Simulation summary

We ran r²SCAN on TiSn₄C₅ (P3m1) and found that its E_onset (α = 10 μm⁻¹) is 2.308 eV, its spectral reflectance at 589 nm is 33.65 %, its n at 589 nm is 3.754, its extinction coefficient at 589 nm is 0.182, its n at 193 nm is 2.201 and its extinction coefficient at 193 nm is 2.127.

We ran DSH+SOC on gamma-TeO₂ (P2₁2₁2₁) (under uniaxial strain of -1% in the [001] direction) and found that its E_onset (α = 10 μm⁻¹) is 5.536 eV, its spectral reflectance at 589 nm is 11.93 %, its n at 589 nm is 2.056, its extinction coefficient at 589 nm is 0.000, its n at 193 nm is 2.693 and its extinction coefficient at 193 nm is 0.964. When unstrained TeO2 (phase not stated) is measured, the refractive index is 2.35 (visible).

We ran HSE06 on lithium niobate-type ZnGeO₃ ((112̄0) in-plane biaxial strain of -1.6%) and found that its E_onset (α = 10 μm⁻¹) is 5.304 eV, its spectral reflectance at 589 nm is 10.34 %, its n at 589 nm is 1.948, its extinction coefficient at 589 nm is 0.000, its n at 193 nm is 2.187 and its extinction coefficient at 193 nm is 0.271.

When LaYAl2O6 (P4/mmm) (2 + 2 superlattice) is calculated with r²SCAN, the E_onset (α = 10 μm⁻¹) is 5.208 eV, the spectral reflectance at 589 nm is 12.73 %, the n at 589 nm is 2.110, the extinction coefficient at 589 nm is 0.000, the n at 193 nm is 2.429 and the extinction coefficient at 193 nm is 0.975.

When CuAlSnSe₄ (Imma) is calculated with HSE06, the E_onset (α = 10 μm⁻¹) is 1.791 eV, the spectral reflectance at 589 nm is 27.63 %, the n at 589 nm is 3.089, the extinction coefficient at 589 nm is 0.596, the n at 193 nm is 2.432 and the extinction coefficient at 193 nm is 2.420.

When Pb₃MgS₄ (Cmmm) is calculated with HSE06, the E_onset (α = 10 μm⁻¹) is 2.467 eV, the spectral reflectance at 589 nm is 32.73 %, the n at 589 nm is 3.658, the n at 193 nm is 1.134 and the extinction coefficient at 193 nm is 2.103.

When KRuBi2O6 (R3) is calculated with TM (remark: doubtful), the E_onset (α = 10 μm⁻¹) is 1.176 eV, the spectral reflectance at 589 nm is 23.62 %, the n at 589 nm is 2.512, the extinction coefficient at 589 nm is 0.907, the n at 193 nm is 1.520 and the extinction coefficient at 193 nm is 1.755.

When InAl₅P₂As₄ (P3m1) is calculated with HSE06, the E_onset (α = 10 μm⁻¹) is 3.397 eV, the spectral reflectance at 589 nm is 25.41 %, the n at 589 nm is 3.033, the extinction coefficient at 589 nm is 0.004, the n at 193 nm is 1.950 and the extinction coefficient at 193 nm is 2.778.

We ran HSE06 on LiTcO₄ (Cmcm) (keeping the LiMnO₄ lattice) and found that its E_onset (α = 10 μm⁻¹) is 4.895 eV, its spectral reflectance at 589 nm is 11.90 %, its n at 589 nm is 2.054, its extinction coefficient at 589 nm is 0.000, its n at 193 nm is 1.492 and its extinction coefficient at 193 nm is 1.362.

When BaGeAs₂O₈ (C2/m) (under biaxial strain of +1.6% in the (001) plane, other dimensions fixed) is calculated with HSE06, the E_onset (α = 10 μm⁻¹) is 6.047 eV, the spectral reflectance at 589 nm is 7.404 %, the n at 589 nm is 1.748, the extinction coefficient at 589 nm is 0.000, the n at 193 nm is 2.090 and the extinction coefficient at 193 nm is 0.248.

When Heusler TiFe₂Sn is calculated with r2SCAN+rVV10, the E_onset (α = 10 μm⁻¹) is 1.092 eV, the spectral reflectance at 589 nm is 60.38 %, the n at 589 nm is 5.510, the extinction coefficient at 589 nm is 3.640, the n at 193 nm is 1.674 and the extinction coefficient at 193 nm is 1.806.

We ran HSE06 on MnPt₃O₈ (R3̄m) and found that its E_onset (α = 10 μm⁻¹) is 3.891 eV, its spectral reflectance at 589 nm is 21.01 %, its n at 589 nm is 2.693, its extinction coefficient at 589 nm is 0.000, its n at 193 nm is 2.815 and its extinction coefficient at 193 nm is 2.050.